orthorhombic TiMoCSn in Pmm2 / PET-OMAD-S (machine-learned potential) / unit cell volume 69.78 Å³ / number of formula units Z 1 / volume per atom 17.45 Å³
monoclinic SnGeSb2TeSe4 in Cm / MACE-MPA-0 (machine-learned potential) / unit cell volume 545.9 Å³ / number of formula units Z 2
monoclinic cobalt(II) thiocyanate in C2/m / r2SCAN+rVV10 / cell volume V (14 atoms) 209.6 Å³ / volume per atom 14.97 Å³
rhombohedral Hg4InAsSe4 in R3m / r2SCAN+rVV10 / volume of the conventional unit cell (hexagonal axes) 870.9 Å³ / number of atoms in the cell 30
LaTaO4 in I41/a / DFT (r2SCAN) / unit-cell volume 339.3 Å³ / number of formula units Z 4
tetragonal Fe3Al4 in I4/mmm / hybrid DFT (HSE06) / cell volume 190.1 Å³ / number of formula units Z 2
WS2 in R-3m / r2SCAN+rVV10 / unit cell volume (hexagonal axes, 18 atoms) 342.5 Å³ / volume per atom 19.03 Å³
PbZr2N2 in P4/nmm / DFT (r2SCAN) / conventional cell volume 166.0 Å³ / number of formula units Z 2 / volume per atom 16.60 Å³
orthorhombic Sc2Co2NiSi in Cmcm / DFT (r2SCAN) / volume of the conventional unit cell 327.8 Å³ / number of atoms in the cell 24
triclinic CmZn15GaGe15As24P8 in P1 / DFT (r2SCAN) / volume of the conventional unit cell 1414 Å³ / number of atoms in the cell 64
monoclinic Ni2Cu5Sn4Sb4 in Cm / DFT (r2SCAN) / cell volume V 573.9 Å³ / number of atoms in the cell 30 / volume per atom 19.13 Å³
orthorhombic HfZr2TiO8 in C222 / PET-OMat-S (machine-learned potential) / unit cell volume (24 atoms) 330.2 Å³
tetragonal IrPtNiAl3 in P4mm / DFT (PBEsol) / volume of the unit cell (Z = 1) 79.24 Å³
monoclinic W4MoCrZn6Al12 in Pm / r2SCAN+rVV10 / cell volume (Z = 1) 344.4 Å³
orthorhombic Mg2Pd10H in Cmm2 / DFT (r2SCAN) / unit cell volume 423.0 Å³ / number of atoms in the cell 26
MgCdPdF6 in P-31c / DFT (r2SCAN) / cell volume V (Z = 2) 237.1 Å³ / volume per atom 13.17 Å³
orthorhombic Mg2SnTe3 in Immm / DFT (PBEsol) / unit cell volume 333.7 Å³ / number of atoms in the cell 12
rhombohedral magnesium orthotellurate in R-3 / r2SCAN+rVV10 / volume of the unit cell (hexagonal axes) 655.8 Å³ / number of atoms in the cell 60
tetragonal HgTh2N2 in I4/mmm / DFT (r2SCAN) / unit cell volume (10 atoms) 217.1 Å³
triclinic Pt3AgAuCu2 in P1 / DFT (PBEsol) / unit-cell volume (7 atoms) 101.7 Å³
triclinic CH3SCl5 in P-1 / r2SCAN+D4 / volume of the conventional unit cell (Z = 2) 391.8 Å³
monoclinic SbAs3TeS5 in P2_1 / r2SCAN+rVV10 / unit cell volume 515.8 Å³ / number of formula units Z 2 / volume per atom 25.79 Å³
monoclinic Ba3As2S8 in P2_1/c / r2SCAN+rVV10 / volume of the unit cell (52 atoms) 1391 Å³
orthorhombic Fe9PtSn2 in Cmmm / DFT (PBEsol) / volume of the conventional unit cell (Z = 2) 310.1 Å³